## manganese silver oxide (MnAg$_{7}$O$_{2}$) (space group R$\bar{3}$m)
r²SCAN results
total spin moment: 0.00 μB per formula unit

## (S$_{2}$IF$_{2}$)(BF$_{4}$) (space group P1)
r2SCAN+D3 results
net moment per formula unit: 0.00 μB

## intermetallic FeNi$_{5}$Pt$_{8}$In$_{2}$ (space group Fmmm)
PBEsol results
remark: another spin order may be lower
magnetic moment per formula unit: 8.11 μB

## BaAgIn6 (space group P4/mmm)
r²SCAN results
magnetic moment: 0.00 μB/formula unit